D8₈ Mn₅Si₃ by PET-OMat-S (machine-learned potential) → cell volume 187.4 Å³, number of formula units Z 2
Al1 C2 K1 N4 [No. 140] by r2SCAN → cell volume (Z = 4) 486.4 Å³, volume per atom 15.20 Å³
Ag1 Li1 Ti2 [No. 99] by MACE-MPA-0 (machine-learned potential) → cell volume (Z = 1) 68.97 Å³, volume per atom 17.24 Å³
Na1 O1 S1 Y1 [No. 25] by SevenNet-0+D3(BJ) (machine-learned potential) → cell volume 90.04 Å³, number of atoms in the cell 4
Au3 Bi2 K1 Rb2 [No. 166] by vdW-DF-cx → cell volume (hexagonal axes, 24 atoms) 770.1 Å³
ordered Ga₀.₆Al₀.₄N [No. 119] by r2SCAN → cell volume (20 atoms) 220.3 Å³
moissanite-6H (carborundum) by GFN1-xTB (tight binding) → cell volume 135.4 Å³, number of atoms in the cell 12
orthorhombic PdSe2 [Pbca] by revPBE (remark: it relaxed far from the starting structure) → cell volume (Z = 4) 482.3 Å³
Cs3CrO4 [Pnma] by r2SCAN+U → cell volume (Z = 4) 718.7 Å³
Al3 Ga1 N7 Y3 [No. 8] by r2SCAN → cell volume 377.9 Å³, number of formula units Z 2, volume per atom 13.50 Å³
B1 Pd1 [No. 129] by r2SCAN → cell volume 44.55 Å³, number of atoms in the cell 4
Be1 Ca1 Cd11 O24 Zn11 [No. 1] by B3LYP → cell volume 687.4 Å³, number of formula units Z 1, volume per atom 14.32 Å³
strontium hexahydroxocuprate(II) [No. 14] by r2SCAN+rVV10 → cell volume (Z = 2) 278.7 Å³, volume per atom 9.290 Å³
As2 Ga1 In5 P4 [No. 5] by GAM → cell volume (Z = 2) 641.2 Å³
ThSi2-type YSi2 [I41/amd] by LDA → cell volume 217.8 Å³, number of atoms in the cell 12, volume per atom 18.15 Å³
Ni3 Pb2 S2 [No. 166] by AM05 → cell volume (hexagonal axes) 365.5 Å³, number of atoms in the cell 21